Simulation summary

Calculations on interstitial vanadium in ScVO2(SeO3)2 (space group #14) with r2SCAN with HSE06 band edges yield a charge-state transition level (2+/+) referenced to the VBM of 2.53 eV, a charge-state transition level (2+/+) under the CBM of 1.42 eV, a charge-state transition level (+/0) referenced to the VBM of 2.62 eV, a charge-state transition level (+/0) under the CBM of 1.34 eV, a charge-state transition level (0/-) referenced to the VBM of 2.87 eV and a charge-state transition level (0/-) under the CBM of 1.09 eV.